r2SCAN+U predicts that ZnCo(HPO3)2·5H2O [P-1] has an electrons per atom (filled shells, P 3p) of 1.5, a band centre from the valence band top (filled shells, P 3p) of -6.16 eV, an electrons per atom (filled shells, O 2p) of 5.1 and a band centre from the valence band top (filled shells, O 2p) of -4.11 eV.
DFT-r2SCAN gives La2NiPt4Ga3 [P-4m2] an electrons per atom (filled shells, Pt 5d) of 8.9, a band centre from the Fermi level (filled shells, Pt 5d) of -3.73 eV, an electrons per atom (filled shells, Ga 4s) of 1.2, a band centre from the Fermi level (filled shells, Ga 4s) of -6.97 eV, an electrons per atom (filled shells, Ga 4p) of 2.2 and a band centre from the Fermi level (filled shells, Ga 4p) of -3.43 eV.
r2SCAN+rVV10 predicts that K3Re2NCl10 [I4/mmm] has an electrons per atom (filled shells, K 3p) of 6.0, a band centre from the valence band top (filled shells, K 3p) of -12.32 eV, an electrons per atom (filled shells, Re 5d) of 4.8, a band centre from the valence band top (filled shells, Re 5d) of -3.54 eV, an electrons per atom (filled shells, N 2p) of 3.6 and a band centre from the valence band top (filled shells, N 2p) of -4.55 eV.
DFT-r2SCAN gives Hf3Pd7 [C2/m] an electrons per atom (filled shells, Hf 5d) of 2.8, a band centre from the Fermi level (filled shells, Hf 5d) of -3.52 eV, an electrons per atom (filled shells, Pd 4d) of 9.2 and a band centre from the Fermi level (filled shells, Pd 4d) of -3.97 eV.
DFT-r2SCAN predicts that Y3Cu4Ga2 [C2/m] has an electrons per atom (filled shells, Ga 4p) of 2.7 and a band centre from the Fermi level (filled shells, Ga 4p) of -2.12 eV.
DFT-r2SCAN gives BaYAuSi3 [Fmmm] an electrons per atom (filled shells, Ba 5p) of 6.0, a band centre from the Fermi level (filled shells, Ba 5p) of -13.24 eV, an electrons per atom (filled shells, Y 4d) of 2.0, a band centre from the Fermi level (filled shells, Y 4d) of -2.21 eV, an electrons per atom (filled shells, Au 5d) of 9.6 and a band centre from the Fermi level (filled shells, Au 5d) of -5.73 eV.
DFT-r2SCAN gives Au8GaSi2 [C2/m] an electrons per atom (filled shells, Au 5d) of 9.6, a band centre from the Fermi level (filled shells, Au 5d) of -5.00 eV, an electrons per atom (filled shells, Ga 4s) of 1.4, a band centre from the Fermi level (filled shells, Ga 4s) of -6.78 eV, an electrons per atom (filled shells, Ga 4p) of 2.3 and a band centre from the Fermi level (filled shells, Ga 4p) of -4.47 eV.
DFT-r2SCAN predicts that Y12Al7Ge [I4/mcm] has an electrons per atom (filled shells, Ge 4p) of 3.1 and a band centre from the Fermi level (filled shells, Ge 4p) of -2.11 eV.
r2SCAN+U predicts that Sr2CoHfO6 [Fm-3m] has an electrons per atom (filled shells, Co 3d) of 6.9, a band centre from the valence band top (filled shells, Co 3d) of -3.81 eV, an electrons per atom (filled shells, Hf 5d) of 1.9, a band centre from the valence band top (filled shells, Hf 5d) of -3.26 eV, an electrons per atom (filled shells, O 2p) of 5.1 and a band centre from the valence band top (filled shells, O 2p) of -2.27 eV.
DFT-r2SCAN predicts that ZrCuAgZn [F-43m] has an electrons per atom (filled shells, Zn 3d) of 10 and a band centre from the Fermi level (filled shells, Zn 3d) of -7.20 eV.
r2SCAN+U gives Ag2CuF5 [Pbam] an electrons per atom (filled shells, Ag 4d) of 9.6, a band centre from the Fermi level (filled shells, Ag 4d) of -1.55 eV, an electrons per atom (filled shells, Cu 3d) of 9.1, a band centre from the Fermi level (filled shells, Cu 3d) of -3.47 eV, an electrons per atom (filled shells, F 2p) of 5.7 and a band centre from the Fermi level (filled shells, F 2p) of -3.59 eV.
DFT-r2SCAN predicts that La2Mn3IrSi4 [P-4m2] has an electrons per atom (filled shells, La 5d) of 2.3, a band centre from the Fermi level (filled shells, La 5d) of -3.03 eV, an electrons per atom (filled shells, La 4f) of 0.2, a band centre from the Fermi level (filled shells, La 4f) of -2.22 eV, an electrons per atom (filled shells, Mn 3d) of 5.6 and a band centre from the Fermi level (filled shells, Mn 3d) of -3.34 eV.
DFT-r2SCAN predicts that Y2Rh4Ge3 [Cmce] has an electrons per atom (filled shells, Ge 4p) of 2.8 and a band centre from the Fermi level (filled shells, Ge 4p) of -3.94 eV.
DFT-r2SCAN predicts that Sr3Mg3Ga2 [Pnma] has an electrons per atom (filled shells, Ga 4s) of 1.7, a band centre from the Fermi level (filled shells, Ga 4s) of -5.87 eV, an electrons per atom (filled shells, Ga 4p) of 3.7 and a band centre from the Fermi level (filled shells, Ga 4p) of -1.44 eV.
DFT-r2SCAN gives CsRb3Hg2Sn2 [Pm] an electrons per atom (filled shells, Cs 5p) of 6.0, a band centre from the valence band top (filled shells, Cs 5p) of -10.16 eV, an electrons per atom (filled shells, Rb 4p) of 6.0, a band centre from the valence band top (filled shells, Rb 4p) of -12.79 eV, an electrons per atom (filled shells, Hg 5d) of 9.9 and a band centre from the valence band top (filled shells, Hg 5d) of -7.33 eV.
r2SCAN+rVV10 gives AcOI [P4/nmm] an electrons per atom (filled shells, Ac 6d) of 1.3, a band centre from the valence band top (filled shells, Ac 6d) of -2.15 eV, an electrons per atom (filled shells, Ac 5f) of 0.5, a band centre from the valence band top (filled shells, Ac 5f) of -1.59 eV, an electrons per atom (filled shells, O 2p) of 4.6 and a band centre from the valence band top (filled shells, O 2p) of -1.77 eV.